Computed values

La2RhPtP2 (P-6m2); DFT (r2SCAN); ΔE_hull: 2 meV/atom; atomisation energy per atom: 5.77 eV atom⁻¹; electronic DOS g(EF): 0.26 per eV per atom; unrenormalised electronic heat capacity coefficient: 3.72 mJ/(mol K²); density: 8.43 g cm⁻³; energy of formation including the spin-orbit interaction: -1.466 eV atom⁻¹
La2NbPt3Si4 (P-4m2); DFT (r2SCAN); ΔE_hull: 47 meV/atom; atomisation energy per atom: 6.07 eV atom⁻¹; electronic DOS g(EF): 0.37 per eV per atom; unrenormalised electronic heat capacity coefficient: 8.7 mJ/(mol K²); density: 9.43 g cm⁻³; energy of formation including the spin-orbit interaction: -1.062 eV atom⁻¹
Rh5AuAl4 (P4/mmm); DFT (r2SCAN); ΔE_hull: 9 meV/atom; atomisation energy per atom: 5.42 eV atom⁻¹; electronic DOS g(EF): 0.30 per eV per atom; unrenormalised electronic heat capacity coefficient: 7.1 mJ/(mol K²); density: 9.91 g cm⁻³; energy of formation including the spin-orbit interaction: -0.923 eV atom⁻¹
Ba2AgZrS5 (Cmc21); r2SCAN+rVV10; ΔE_hull: 87 meV/atom; atomisation energy per atom: 4.92 eV atom⁻¹; electronic DOS g(EF): 0.31 per eV per atom; unrenormalised electronic heat capacity coefficient: 6.57 mJ/(mol K²); density: 4.68 g cm⁻³
LaAsSe (Pnma); r2SCAN+rVV10; ΔE_hull: 13 meV/atom; atomisation energy per atom: 5.13 eV atom⁻¹; electronic DOS g(EF): 0.004 per eV per atom; unrenormalised electronic heat capacity coefficient: 0.03 mJ/(mol K²); density: 6.36 g cm⁻³
BiCoSbO6 (P42nm); r2SCAN+U; ΔE_hull: 55 meV/atom; electronic DOS g(EF): 0.02 per eV per atom; unrenormalised electronic heat capacity coefficient: 0.54 mJ/(mol K²); density: 7.45 g cm⁻³; energy of formation including the spin-orbit interaction: -1.303 eV atom⁻¹
Ca3Rh2Sb3 (Cmcm); DFT (r2SCAN); ΔE_hull: 33 meV/atom; atomisation energy per atom: 4.05 eV atom⁻¹; electronic DOS g(EF): 0.44 per eV per atom; unrenormalised electronic heat capacity coefficient: 8.40 mJ/(mol K²); density: 6.02 g cm⁻³; energy of formation including the spin-orbit interaction: -0.948 eV atom⁻¹
SmNiP (P63/mmc); DFT (r2SCAN); ΔE_hull: 7 meV/atom; electronic DOS g(EF): 0.56 per eV per atom; unrenormalised electronic heat capacity coefficient: 3.96 mJ/(mol K²); density: 7.52 g cm⁻³
Ca8PdGa2 (C2/m); DFT (r2SCAN); ΔE_hull: 44 meV/atom; atomisation energy per atom: 2.75 eV atom⁻¹; electronic DOS g(EF): 0.72 per eV per atom; unrenormalised electronic heat capacity coefficient: 18.7 mJ/(mol K²); density: 2.83 g cm⁻³
La6Cu2Zn (Immm); DFT (r2SCAN); ΔE_hull: 40 meV/atom; atomisation energy per atom: 3.77 eV atom⁻¹; electronic DOS g(EF): 1.14 per eV per atom; unrenormalised electronic heat capacity coefficient: 24.12 mJ/(mol K²); density: 6.36 g cm⁻³
Mg2Ag (P-62m); DFT (r2SCAN); ΔE_hull: 19 meV/atom; atomisation energy per atom: 2.24 eV atom⁻¹; electronic DOS g(EF): 0.32 per eV per atom; unrenormalised electronic heat capacity coefficient: 2.25 mJ/(mol K²); density: 4.44 g cm⁻³
ScZrAg2 (P4mm); DFT (r2SCAN); ΔE_hull: 77 meV/atom; atomisation energy per atom: 4.01 eV atom⁻¹; electronic DOS g(EF): 0.82 per eV per atom; unrenormalised electronic heat capacity coefficient: 7.76 mJ/(mol K²); density: 7.31 g cm⁻³
TaRh2Pt4 (C2/m); DFT (r2SCAN); ΔE_hull: 58 meV/atom; atomisation energy per atom: 6.38 eV atom⁻¹; electronic DOS g(EF): 0.90 per eV per atom; unrenormalised electronic heat capacity coefficient: 14.91 mJ/(mol K²); density: 18.38 g cm⁻³; energy of formation including the spin-orbit interaction: -0.434 eV atom⁻¹
TiFe6Ge6 (P6/mmm); DFT (r2SCAN); ΔE_hull: 7 meV/atom; atomisation energy per atom: 4.45 eV atom⁻¹; electronic DOS g(EF): 0.16 per eV per atom; unrenormalised electronic heat capacity coefficient: 4.8 mJ/(mol K²); density: 7.70 g cm⁻³
EuAu2(SO4)4 (C2/m); DFT (r2SCAN); ΔE_hull: 0.0 meV/atom; atomisation energy per atom: 4.26 eV atom⁻¹; electronic DOS g(EF): 0.31 per eV per atom; unrenormalised electronic heat capacity coefficient: 16.8 mJ/(mol K²); density: 4.62 g cm⁻³; energy of formation including the spin-orbit interaction: -1.385 eV atom⁻¹
Sr2Au6ZnSn (C2/m); DFT (r2SCAN); ΔE_hull: 87 meV/atom; atomisation energy per atom: 3.39 eV atom⁻¹; electronic DOS g(EF): 0.30 per eV per atom; unrenormalised electronic heat capacity coefficient: 7.0 mJ/(mol K²); density: 10.64 g cm⁻³; energy of formation including the spin-orbit interaction: -0.500 eV atom⁻¹